DFT (r2SCAN) predicts that Ca2FeNbO6 (space group P4/mmm, no. 123) (remark: another spin order may be lower) has a total magnetic moment per formula unit of 4.39 μB.